When C14H16O2 in P21 is calculated with DFT-r2SCAN, the r²SCAN bandgap excluding SOC is 4.10 eV.
We ran r²SCAN + SOC on O12 Te3 Ti1 Tl2 in C2 and found that its spin-splitting energy ΔE (VB) is 0.00 meV and its conduction-band spin splitting is 0.00 meV.
We ran DFT-r2SCAN on Ir1 K2 Nd2 O7 in R-3c and found that its elastic stiffness constant C11 is 125 GPa, its elastic stiffness constant C12 is 53.5 GPa, its elastic stiffness constant C13 is 62.2 GPa, its elastic stiffness constant C33 is 185 GPa, its elastic stiffness constant C44 is 45.9 GPa and its elastic stiffness constant C14 is 0.4 GPa.
We ran HSE06 + SOC on LiBaSb in P63/mmc and found that its thermopower S (undoped, a direction, 600 K) is -157 μV K⁻¹, its thermopower S (undoped, a direction, 900 K) is -118 μV K⁻¹, its undoped c-axis Seebeck coefficient at 600 K is 425 μV K⁻¹ and its undoped c-axis Seebeck coefficient at 900 K is 259 μV K⁻¹.